First-principles data

Th₂TlH₄ [I4/mcm] | r2SCAN | ρλ along the worst axis 33.8 ×10⁻¹⁶ Ω m²